Calculated properties

Co2ZrPt2 (I4/mmm)
functional: MACE-MPA-0 (machine-learned potential)
unit cell volume: 160.6 Å³
number of atoms in the cell: 10

Ca3Al2TiO8 (P21)
functional: DFT-r2SCAN
unit cell volume: 315.6 Å³
number of formula units Z: 2
volume per atom: 11.27 Å³